Simulation summary

## cubic Mg6TiO8 in Fm-3m, #225
MS0 results
cell volume (60 atoms): 597.8 Å³
volume per atom: 9.963 Å³

## Pb3HfTi2O9 in Pmm2
SevenNet-l3i5 (machine-learned potential) results
cell volume (Z = 1): 208.9 Å³

## In2PSb in P3m1
optB88-vdW results
cell volume: 126.8 Å³
number of formula units Z: 1

## cubic Cs2RuI6 in Fm-3m, #225
DFT-r2SCAN results
cell volume (Z = 4): 1524 Å³

## hexagonal Pt3Ni3Ge2Si in P-62m, #189
SG4 results
cell volume: 117.5 Å³
number of formula units Z: 1

## hexagonal SrPd3Li2 in P6/mmm, #191
PET-OMat-S (machine-learned potential) results
cell volume (6 atoms): 108.6 Å³

## monoclinic MgBeHg4S6 in Cm, #8
DFT-PBEsol results
cell volume: 540.3 Å³
number of formula units Z: 2

## orthorhombic MnCo4Ga3 in Pmmm, #47
DFT-r2SCAN results
remark: doubtful
cell volume (8 atoms): 94.02 Å³

## orthorhombic Ca2Ni2Al in Immm, #71
BEEF-vdW results
cell volume (Z = 2): 202.3 Å³

## trigonal SrCdO2 in P3_121, #152
MACE-MPA-0 (machine-learned potential) results
cell volume: 224.7 Å³
number of atoms in the cell: 12

## Ir3Zn4 in R-3m
DFT-HSE06 results
cell volume (hexagonal axes): 314.2 Å³
number of atoms in the cell: 21
volume per atom: 14.96 Å³

## Zn2Fe3RhO8 in R-3m
r2SCAN+U results
cell volume (hexagonal axes): 454.0 Å³
number of formula units Z: 3

## orthorhombic ordered Al0.75Ga0.25P0.5As0.5 in Fmm2, #42
DFT-PBE results
cell volume: 709.7 Å³
number of atoms in the cell: 32

## HfTe2 in P-3c1
r2SCAN+D4 results
cell volume (Z = 26): 2599 Å³

## tetragonal Ag8Cd4ZrSi3S16 in I-4m2, #119
r2SCANh results
cell volume: 1462 Å³
number of atoms in the cell: 64
volume per atom: 22.84 Å³

## tetragonal ordered Hf0.5Ti0.5O2 in P4/mmm, #123
SevenNet-0 (machine-learned potential) results
cell volume: 60.80 Å³
number of atoms in the cell: 6

## monoclinic GaAl5As5P in Cm, #8
DFT-PBE results
cell volume (Z = 2): 441.6 Å³
volume per atom: 18.40 Å³

## monoclinic TlScSnTe3 in P2_1/m, #11
r2SCAN+rVV10 results
cell volume: 387.8 Å³
number of atoms in the cell: 12
volume per atom: 32.32 Å³

## spinel CdCr2S4 in Fd-3m
RPBE results
cell volume (Z = 8): 1135 Å³
volume per atom: 20.26 Å³

## CdZnSn2As4 in I-4
rev-vdW-DF2 results
cell volume (16 atoms): 435.8 Å³

## rhombohedral Ga2AlIn2As5 in R3m, #160
r2SCAN+SOC results
cell volume (hexagonal axes): 750.4 Å³
number of formula units Z: 3

## cubic Li2PdAg in Fm-3m, #225
DFT (LDA) results
cell volume: 207.0 Å³
number of formula units Z: 4

## Sc3CoCu2 in P4/mmm
DFT-PBEsol results
cell volume (Z = 1): 95.51 Å³

## monoclinic InAl4PAs4 in Cm, #8
PET-OMAD-S+D3(BJ) (machine-learned potential) results
cell volume: 452.9 Å³
number of formula units Z: 2